| Compound | Symmetry | Theory | Energy above hull [meV/atom] | Cohesive energy [eV/atom] | States at Fermi level [per eV per atom] | Unenhanced Sommerfeld coefficient [mJ/(mol K²)] | Density [g/cm³] | Formation energy with spin-orbit coupling [eV/atom] |
|---|---|---|---|---|---|---|---|---|
| tetragonal Ca4Sb2N | I4/mmm, no. 139 | r²SCAN+rVV10 | 58 | 3.95 | 0.41 | 6.72 | 3.85 | -1.210 |